Computed values

| crystal | symmetry | method | result |
|---|---|---|---|
| CdI2-type manganese(IV) oxide | - | r²SCAN+rVV10 | cell volume V (Z = 1) 31.14 Å³; volume per atom 10.38 Å³ |
| rhombohedral NbTaLi<sub>2</sub>O<sub>6</sub> | R3 | MACE-MPA-0+D3(BJ) (machine-learned potential) | cell volume V (hexagonal axes) 319.6 Å³; number of formula units Z 3 |
| monoclinic AlCuAg<sub>2</sub> | Cm | DFT-PBEsol | cell volume V (Z = 2) 119.0 Å³; volume per atom 14.88 Å³ |
| triclinic V<sub>8</sub>GaZn<sub>16</sub>Bi<sub>7</sub>O<sub>48</sub> | P1 | DFT (r2SCAN) | cell volume V (80 atoms) 1035 Å³ |
| β-disilver telluride | P2<sub>1</sub>/c | r²SCAN+D3 | cell volume V 268.9 Å³; number of formula units Z 4 |
| Bi2NpMoO8 | C2/m | r²SCAN+U | cell volume V (24 atoms) 357.8 Å³ |
| tetragonal ZrHfN<sub>2</sub> | P4/mmm | SevenNet-0 (machine-learned potential) | cell volume V 47.99 Å³; number of formula units Z 1; volume per atom 12.00 Å³ |
| tetragonal Al<sub>2</sub>RuNi | I-4m2 | r²SCAN+rVV10 | cell volume V (8 atoms) 102.1 Å³ |
| orthorhombic NbLu<sub>2</sub>LaO<sub>7</sub> | Cmcm | DFT-PBE | cell volume V (Z = 4) 587.1 Å³ |
| trigonal PdRbCsC<sub>2</sub> | P3m1 | MACE-MPA-0 (machine-learned potential) | cell volume V (Z = 1) 137.5 Å³ |
| rhombohedral CaSb<sub>2</sub>Te<sub>4</sub> | R-3m | DFT (r2SCAN) | cell volume V (hexagonal axes, 21 atoms) 715.3 Å³; volume per atom 34.06 Å³ |
| monoclinic Ga<sub>3</sub>Al<sub>5</sub>Co<sub>6</sub> | Pm | MACE-MPA-0 (machine-learned potential) | cell volume V 182.1 Å³; number of formula units Z 1 |
| tetragonal ZnBa<sub>2</sub> | I4/mcm | SevenNet-l3i5 (machine-learned potential) | cell volume V 519.1 Å³; number of atoms in the cell 12; volume per atom 43.26 Å³ |
| orthorhombic FeTaSc<sub>2</sub> | Imm2 | DFT (LDA) | cell volume V (8 atoms) 135.9 Å³ |
| monoclinic Fe<sub>2</sub>Y<sub>4</sub>O<sub>9</sub> | P2<sub>1</sub>/c | r²SCANh | cell volume V 840.6 Å³; number of atoms in the cell 60 |
| tetragonal CdK<sub>2</sub>GeSe<sub>4</sub> | I-4 | DFT (r2SCAN) | cell volume V 492.1 Å³; number of formula units Z 2 |